DFT results

Compound  Symmetry  System  Method  Theoretical band-gap energy [eV]  experiment
SnSbTe  R-3m  -  r²SCAN+rVV10  0.0  -
Na4NpO2(CO3)3  Cc  -  r²SCAN+U  2.1  -
Ca2Hf3S8  C2/m  -  DFT (r2SCAN)  1.9  -
PbReO4F  C2/m  -  hybrid DFT (HSE06)  4.3  -
CuZnGaSe3  Cm  (010) face, 5.9 Å thick  hybrid DFT (HSE06)  2.0  -
Au2CdGeS4  Pmn21  on the lattice of Ag2CdGeS4  TASK  2.0  -
BaRhF6  R-3  -  hybrid DFT (HSE06)  2.3  -
MoAs2  Cmc2_1  biaxially strained by +2% in the (001) plane, cell otherwise fixed  PBEsol+DMFT  0.0  unstrained MoAs2 (C2/m): band gap = 0 eV (a metal, no gap)
ordered PdSn0.75Ge0.25  Pm  -  DFT (r2SCAN)  0.0  -
KSeO4  P-1  uniaxial [100] strain of +2.25%, laterally clamped  DSH  9.2  -
Rb2SnCl4I2  I4/mmm  -  hybrid DFT (HSE06)  2.4  -
Ga2AlAs3  Cc  (010) face, 6.9 Å thick  DFT-LDA  1.3  -
Y3CuSn2  Pnma  -  r²SCAN+rVV10  0.0  -
Hf4ZnSn  P4/nmm  superlattice, 2/2 stacking  vdW-DF3-opt1  0.0  -
Na2CdFeCl6  P1  -  hybrid DFT (HSE06)  3.7  -
MgPbZnSe3  P3m1  -  hybrid DFT (HSE06)  1.8  -